crystal & space group & system & theory & remark & result \\
\hline
HfSiO$_4$ & I4$_1$/amd & Y$_{\mathrm{Hf}}$–v$_{\mathrm{O}}$ pair & HSE06 & shallow levels aren't counted & highest stable charge state q$_{max}$ 1 e; lowest stable charge state q$_{min}$ -3 e \\
alpha-Al$_2$O$_3$ & R$\bar{3}$c & point defect Ge$_{\mathrm{Al}}$ & HSE06 & shallow levels aren't counted & highest stable charge state q$_{max}$ 1 e \\
wurtzite AlN & P63mc & Si on Al's site next to a vacancy of N & HSE06 & Si_Al–v_N(+4) may not be converged; shallow levels aren't counted & highest stable charge state q$_{max}$ 4 e \\
monoclinic ZrO$_2$ & P2$_1$/c & Ga$_{\mathrm{Zr}}$–Mg$_{\mathrm{Zr}}$ pair & HSE06 & the host may rearrange around Ga_Zr–Mg_Zr(0); shallow levels aren't counted & highest stable charge state q$_{max}$ 0 e \\